DFT results

- triclinic Sr4Cu3Sb4S12 (P1), (100) facet: r2SCAN (remark: on the S side of (100), O next to Sr, H to S) kinetic barrier to dissociative adsorption of H2O gas with the r2SCAN meta-GGA 0.20 eV, ΔE‡_diss(H2O*, r²SCAN) 0.98 eV, E_TS for H2O dissociation in r2SCAN 0.2 eV, final-state energy for H2O dissociation onto adjacent sites (r2SCAN) -0.63 eV